Simulation summary

| compound | space group | theory | result |
|---|---|---|---|
| MoTa₂Tc | Fm-3m, #225 | r2SCAN | plasma energy ħω_p (r2SCAN) 7.09 eV; 300 K resistivity of 8-nm-wide square nanowires calculated with the r²SCAN functional 15.6 μΩ·cm; phonon-limited resistivity at 77 K from the Ziman formula (r2SCAN) 0.65 μΩ·cm; r2SCAN phonon-limited TCR at room temperature 0.38 % per K; Drude scattering time τ at room temperature 18.0 fs; resistivity ratio of the least conductive to the most conductive direction at the r2SCAN level 1 |
| CdPdZr₄ | P4/mmm, #123 | r2SCAN | plasma energy ħω_p (r2SCAN) 3.26 eV; 300 K resistivity of 8-nm-wide square nanowires calculated with the r²SCAN functional 67.6 μΩ·cm; phonon-limited resistivity at 77 K from the Ziman formula (r2SCAN) 12.67 μΩ·cm; r2SCAN phonon-limited TCR at room temperature 0.35 % per K; Drude momentum relaxation time at room temperature calculated with r²SCAN 7.3 fs; resistivity anisotropy ρ_max/ρ_min 1.93 |
| potarite (HgPd) | - | r2SCAN | plasma energy ħω_p (r2SCAN) 6.70 eV; 300 K resistivity of 8-nm-wide square nanowires calculated with the r²SCAN functional 16.3 μΩ·cm; phonon-limited resistivity at 77 K from the Ziman formula (r2SCAN) 0.91 μΩ·cm; r2SCAN phonon-limited TCR at room temperature 0.34 % per K; Drude momentum relaxation time at room temperature calculated with r²SCAN 25.4 fs; resistivity anisotropy ρ_max/ρ_min 1.85 |
| Ga₂La₃Ni₄ | C2/m, #12 | r2SCAN | plasma energy ħω_p (r2SCAN) 2.86 eV; 300 K resistivity of 8-nm-wide square nanowires calculated with the r²SCAN functional 78.8 μΩ·cm; phonon-limited electrical resistivity at 77 K from the Ziman formula 20.29 μΩ·cm; r2SCAN phonon-limited TCR at room temperature 0.346 % per K; Drude momentum relaxation time at room temperature calculated with r²SCAN 6.0 fs; resistivity ratio of the least conductive to the most conductive direction at the r2SCAN level 2.4 |
| CPTi₂ | P6₃/mmc, #194 | r2SCAN | plasma energy ħω_p (r2SCAN) 4.24 eV; 300 K resistivity of 8-nm-wide square nanowires calculated with the r²SCAN functional 37.4 μΩ·cm; phonon-limited resistivity at 77 K from the Ziman formula (r2SCAN) 1.72 μΩ·cm; r2SCAN phonon-limited TCR at room temperature 0.457 % per K; Drude momentum relaxation time at room temperature calculated with r²SCAN 8.9 fs; resistivity ratio of the least conductive to the most conductive direction at the r2SCAN level 1.63 |
| La4PSe3 | I4/mmm | r2SCAN | plasma energy ħω_p (r2SCAN) 4.58 eV; 300 K resistivity of 8-nm-wide square nanowires calculated with the r²SCAN functional 32.7 μΩ·cm; phonon-limited resistivity at 77 K from the Ziman formula (r2SCAN) 3.65 μΩ·cm; r2SCAN phonon-limited TCR at room temperature 0.35 % per K; Drude momentum relaxation time at room temperature calculated with r²SCAN 11.5 fs; resistivity ratio of the least conductive to the most conductive direction at the r2SCAN level 1.38 |